Formula; Symmetry; Method; Result
tetragonal BaAgAuSb₂; P4/nmm, tetragonal; r2SCAN meta-GGA; "volumetric mass density 8.39 g/cc; cohesive energy per atom 3.28 eV per atom; DOS at EF 0.379 per eV per atom"
Mn3TeS2; Cmcm; r2SCAN meta-GGA; "volumetric mass density 5.04 g/cc; energy relative to the most stable decomposition products 84 meV per atom; cohesive energy per atom 3.84 eV per atom"